PdNiCuIn in No. 47 was studied in GGA-PBEsol, where its unit-cell volume (Z = 1) equals 55.65 Å³.

PdTeSe in P3m1 was studied in optB88-vdW, where its unit-cell volume (3 atoms) equals 70.26 Å³.

MoF3 in R-3c was studied in r2SCAN meta-GGA, where its unit-cell volume (hexagonal axes, Z = 6) equals 337.4 Å³ and its volume per atom equals 14.06 Å³.

Within PET-MAD-S 1.6 (machine-learned potential), SrMgAl4 in No. 191 is found to have a unit-cell volume of 134.1 Å³, a number of formula units Z of 1 and a volume per atom of 22.35 Å³.

ZnInGa3 in Cm was studied in PET-OMAD-S (machine-learned potential), where its unit-cell volume equals 191.9 Å³, its number of formula units Z equals 2 and its volume per atom equals 19.19 Å³.

Tl2AgI3 in No. 148 was studied in r2SCAN+rVV10, where its unit-cell volume (hexagonal axes, Z = 9) equals 1855 Å³ and its volume per atom equals 34.35 Å³.

Within GGA-PBE, Zr3GeO8 in I-42m is found to have a unit-cell volume (24 atoms) of 269.5 Å³ and a volume per atom of 11.23 Å³.

NbFe6Ge6 in No. 191 was studied in PET-OMat-S (machine-learned potential), where its unit-cell volume equals 176.0 Å³ and its number of atoms in the cell equals 13.

BaGa2Si2 in P-3m1 was studied in PET-OMat-S (machine-learned potential), where its unit-cell volume (Z = 1) equals 124.8 Å³.

Within GGA-PBEsol, LiAgCl2 in No. 166 is found to have a unit-cell volume (hexagonal axes, Z = 3) of 221.4 Å³ and a volume per atom of 18.45 Å³.

Within r2SCAN meta-GGA, TiNi2Cu in No. 139 is found to have a unit-cell volume of 94.16 Å³ and a number of formula units Z of 2.

KCNSe in No. 57 was studied in PET-OMAD-S (machine-learned potential), where its unit-cell volume (Z = 4) equals 354.0 Å³.

Within r2SCAN meta-GGA, FeZn7 in No. 225 is found to have a unit-cell volume (Z = 4) of 433.9 Å³.

Y2AlGa3N6 in No. 1 was studied in PET-OMat-S (machine-learned potential), where its unit-cell volume equals 159.6 Å³ and its number of formula units Z equals 1.

FeCuNi3 in Imm2 was studied in PET-OMat-S (machine-learned potential), where its unit-cell volume equals 111.2 Å³, its number of formula units Z equals 2 and its volume per atom equals 11.12 Å³.

SrPdInF in No. 129 was studied in r2SCAN meta-GGA, where its unit-cell volume (Z = 2) equals 172.5 Å³ and its volume per atom equals 21.56 Å³.

Ag3PO3 in No. 161 was studied in MACE-MPA-0 (machine-learned potential), where its unit-cell volume (hexagonal axes, Z = 6) equals 589.7 Å³.

ZnAlAsO in No. 29 was studied in GGA-PBEsol, where its unit-cell volume (16 atoms) equals 260.0 Å³ and its volume per atom equals 16.25 Å³.

Within r2SCAN+D3(BJ), BSi2As in I-42d is found to have a unit-cell volume of 256.3 Å³, a number of formula units Z of 4 and a volume per atom of 16.02 Å³.

PbGe9 in No. 8 was studied in GFN1-xTB (tight binding), where its unit-cell volume equals 517.3 Å³ and its number of atoms in the cell equals 20.

SrPt2GeAl in No. 119 was studied in HSE06 hybrid DFT, where its unit-cell volume equals 199.9 Å³ and its number of atoms in the cell equals 10.

Within PET-OMat-S (machine-learned potential), IrGa in No. 62 is found to have a unit-cell volume (Z = 4) of 124.0 Å³.

V4NiGaC2 in P-6m2 was studied in MS1, where its unit-cell volume (Z = 1) equals 89.96 Å³ and its volume per atom equals 11.24 Å³.

Within r2SCAN meta-GGA, BaOsFeO6 in No. 162 is found to have a unit-cell volume (18 atoms) of 259.9 Å³.

Within rigid-ion Morse (force field), TiSi2O6 in No. 5 is found to have a unit-cell volume (Z = 2) of 258.4 Å³ and a volume per atom of 14.36 Å³.

Within PET-OMAD-S (machine-learned potential), AuPb3 in No. 121 is found to have a unit-cell volume (Z = 8) of 848.8 Å³.

PdAuSn4 in P4/mmm was studied in r2SCAN meta-GGA, where its unit-cell volume equals 143.9 Å³ and its number of atoms in the cell equals 6.

Ca4SnGeTe6 in No. 12 was studied in HSE06 hybrid DFT, where its unit-cell volume (24 atoms) equals 759.5 Å³ and its volume per atom equals 31.65 Å³.

Within N12, LaCoPbN in P4/nmm is found to have a unit-cell volume of 147.4 Å³ and a number of atoms in the cell of 8.

Within r2SCAN+U+rVV10, InVBr4 in No. 12 is found to have a unit-cell volume of 343.3 Å³ and a number of atoms in the cell of 12.

Within MACE-MPA-0 (machine-learned potential), Ga4Bi2AsSb in No. 156 is found to have a unit-cell volume of 238.8 Å³ and a number of formula units Z of 1.

Within r2SCAN+rVV10, AgSnCl3 in R3c is found to have a unit-cell volume (hexagonal axes) of 810.0 Å³ and a number of atoms in the cell of 30.